With rVV10, we obtain for SrSiSn3 (space group #42) (remark: doubtful) a DOS within ~0.2 eV of EF of 0.383 states/eV per atom.